First-principles data

Within r2SCAN, from the optical spectrum, InMg5 (space group No. 63) is found to have a ħω_p (Drude) of 6.57 eV.
Within r2SCAN, from the optical spectrum, hexagonal GaMnPt is found to have a ħω_p (Drude) of 6.71 eV.